First-principles data

1. MoSiP3O11 in R-3c, no. 167: r²SCAN+U electron band mass 18.00 m_e
2. PbTi(BO3)2 in R-3, no. 148: r²SCAN splitting of the top two valence bands 0.81 eV
3. Ti4AlN3 MAX phase, Cr at the Al position, doped with 12.5% chromium: PBEsol+DMFT maximum long-time d-shell magnetic moment in the paramagnetic phase 4.007 μ_B, maximum equal-time d-shell moment 4.162 μ_B
4. half-Heusler LiAlSi: r²SCAN (remark: signs depend on the cell's orientation) 41 component of the linear electro-optic tensor r 1.21 pm/V
5. BaSi6ON8 in Imm2, no. 44: r²SCAN bulk modulus B 180 GPa
6. GdSc4 intermetallic in I4/mmm, no. 139: r²SCAN net magnetic moment μ 0.00 μB/atom
7. thallium gadolinium sulfide (TlGdS2) in P6_3/mmc, no. 194: r²SCAN+rVV10 magnitude of ms(Gd) with SOC 6.94 μ_B
8. lanthanum vanadium iridium germanide (La2VIr3Ge4) in P-4m2, no. 115: r²SCAN log-log slope of magnetic moment versus volume 0.82, bulk modulus under hydrostatic loading 141 GPa
9. Ta3Al2C in P4132: r²SCAN pressure coefficient of the highest-frequency mode 5.1 cm-1/GPa, mode Grüneisen parameter γ(ω_max) 1.58, lowest Grüneisen parameter among modes from 50 cm-1 upward 1.3, K0 219 GPa
10. stannite-type Cu2HgGeS4: r²SCANh theoretical E_gap 0.97 eV [observed: Cu2HgGeS4 (high-temperature orthorhombic, Pmn21): band gap 1.6 eV]
11. Ti6Rh7Ga16 intermetallic in Fm-3m, no. 225: r²SCAN density ρ 8.02 g cm⁻³
12. Sr2CaYS4 in P2/m: r²SCAN Y 4d PDOS per atom integrated over occupied states 2.0, S 3p PDOS per atom integrated over occupied states 5.2, centroid of the occupied S 3p PDOS (EF = 0) -4.69 eV